| Formula | Space group | Functional | Result |
|---|---|---|---|
| FeCoSi2 | Cm | r2SCAN meta-GGA | cell volume 84.64 Å³; number of formula units Z 2 |
| Cs₂Sc₄O₇ | C2/m | r2SCAN+rVV10 | cell volume (52 atoms) 809.1 Å³ |
| Sc₂InN₃ | P3̄m1 | PET-OMat-S (machine-learned potential) | unit cell volume 144.3 Å³; number of formula units Z 2; volume per atom 12.02 Å³ |
| K4NpF10 | I4/m | r2SCAN meta-GGA | conventional cell volume (30 atoms) 528.6 Å³ |
| GaAl₃N₄ | Cm | PET-OMat-S+D3(BJ) (machine-learned potential) | unit cell volume 341.7 Å³; number of formula units Z 4; volume per atom 10.68 Å³ |
| Ir₈Cu₂Al₅Ga | Amm2 | r2SCAN meta-GGA | unit cell volume 425.9 Å³; number of formula units Z 2 |
| Gd2Co7-type La₂Co₇ | - | r2SCAN meta-GGA | volume of the conventional unit cell (hexagonal axes, 54 atoms) 833.8 Å³ |
| LaMgAgAs₂ | P3m1 | r2SCAN+rVV10 | unit cell volume 118.0 Å³; number of atoms in the cell 5; volume per atom 23.59 Å³ |
| Mn₃Cr₂V(PO₄)₆ | P1 | r2SCAN+U | unit cell volume (Z = 1) 423.7 Å³ |
| Cd4S3Se | Cm | Stillinger-Weber (force field) | unit-cell volume (16 atoms) 408.4 Å³ |
| molybdenum sesquisulfide | P2₁/m | vdW-DF3-opt2 | unit cell volume (Z = 2) 163.0 Å³; volume per atom 16.30 Å³ |
| scandium oxyorthosilicate | Cmc2₁ | MACE-MPA-0 (machine-learned potential) | unit cell volume (32 atoms) 374.7 Å³ |